With r2SCAN, we obtain for ScCd3AlO6 (space group R3m) a conventional cell volume (hexagonal axes) of 439.6 Å³ and a number of atoms in the cell of 33.